Simulation summary

When HgAg2O2 (P43212) is calculated with DFT (r2SCAN), the unit-cell volume (20 atoms) is 324.0 Å³.
We ran OFR2 on AlTi4N3 (P63/mmc) and found that its unit-cell volume is 178.1 Å³ and its number of atoms in the cell is 16.
We ran DFT (PBEsol) on RhMg2 (C2/c) and found that its unit-cell volume is 194.9 Å³ and its number of formula units Z is 4.
When MgYCa2Se4 (P2/m) is calculated with DFT (r2SCAN), the unit-cell volume (8 atoms) is 192.7 Å³.